{"compound": "CaHg3F8", "space_group": "No. 221", "method": "DFT-PBEsol", "atomic volume [Å^3/atom]": 14}
{"compound": "CaPdGe", "space_group": "No. 44", "method": "DFT-r2SCAN", "bulk modulus [GPa]": 83}
{"compound": "Ba2Pd4AuBi3", "space_group": "No. 115", "method": "r²SCAN+rVV10", "principal EFG component V_zz at the Ba site [×10²¹ V/m²]": -1.69, "EFG asymmetry (Ba)": 0.24, "magnitude of e²qQ/h at the Ba site [MHz]": 9.64, "Ba NQR frequency ν_NQR (highest line) [MHz]": 4.87}
{"compound": "DySCl", "space_group": "No. 14", "method": "DFT-r2SCAN", "averaged Dy self-IFC [N/m]": 141, "averaged S self-IFC [N/m]": 124, "averaged Cl self-IFC [N/m]": 64}
{"compound": "ordered Ga0.5Al0.5N", "space_group": "No. 156", "system": "carbon on the nitrogen site (CN), 1b position, (x, y, z) = (1/3, 2/3, 0.87), growth chemical potentials giving the defect its lowest E_form", "method": "r²SCAN with HSE06 band edges", "defect formation energy at the valence band maximum (q = +3) [eV]": 2.78, "defect formation energy at the valence band maximum (q = 0) [eV]": 2.91, "defect formation energy at the valence band maximum (q = -1) [eV]": 4.33}
{"compound": "LiCoAlF6", "space_group": "No. 102", "method": "r²SCAN+U", "formation energy relative to the convex hull [meV per atom]": 0.0, "D_calc [g/cm3]": 3.71}
{"compound": "TiZnIn2", "space_group": "No. 123", "system": "gold on the zinc site (AuZn), sublattice concentration 1/8", "method": "GAM", "remark": "doubtful: it includes the strain energy of another functional's geometry", "substitution energy E_sub [eV]": -0.4}
{"compound": "SmEr3S6", "space_group": "No. 11", "method": "DFT-r2SCAN", "⟨q_Bader⟩(Sm) [e]": 1.97, "⟨q_Bader⟩(Er) [e]": 1.98, "⟨q_Bader⟩(S) [e]": -1.32}
{"compound": "MgGa12", "space_group": "No. 204", "method": "DFT-r2SCAN", "⟨q_Bader⟩(Mg) [e]": 1.58, "⟨q_Bader⟩(Ga) [e]": -0.13}
{"compound": "BaAl2TiO6", "space_group": "C2/c", "method": "DFT-r2SCAN", "formation energy [eV atom⁻¹]": -3.2}
{"compound": "Th3Mn9Fe2B4", "space_group": "No. 191", "method": "DFT-r2SCAN", "largest atomic magnetic moment [Bohr magnetons]": 2.78, "spontaneous magnetization [T]": 1.28, "Fermi-level spin polarization magnitude [%]": 46, "energy by which FM order is favored over the best competing order [meV per magnetic atom]": 29}
{"compound": "Na(H2S)(SeH)", "space_group": "No. 12", "method": "r²SCAN+rVV10", "theoretical lowest direct bandgap [eV]": 3.45}